Computed values

copper cadmium indium selenide (CuCd2InSe4) (I-42m) by r²SCAN+rVV10 → volume of the unit cell (Z = 2) 419.7 Å³, volume per atom 26.23 Å³
Hf-Ti-Fe compound HfTiFe4 (F-43m) by AM05 (remark: doubtful) → unit cell volume 308.9 Å³, number of formula units Z 4
Mg7MoInSn7Sb16 (P1) by r²SCAN+rVV10 → volume of the unit cell (32 atoms) 1092 Å³
niobium rhodium arsenide (NbRhAs) (Pnma) by hybrid DFT (HSE06) → cell volume (Z = 4) 181.8 Å³
Sc3Te2Se (P-3m1) by optB88-vdW → volume of the conventional unit cell 144.5 Å³, number of formula units Z 1
Pd-Pt-Bi compound Pd2PtBi4 (C2/m) by r²SCAN+rVV10 → unit-cell volume 338.9 Å³, number of atoms in the cell 14
simple cubic elemental bismuth by MACE-MPA-0 (machine-learned potential) → unit cell volume (1 atom) 35.11 Å³
Al-Zn-Sn compound Al3Zn2Sn (P4/mmm) by DFT (r2SCAN) → unit cell volume 104.9 Å³, number of formula units Z 1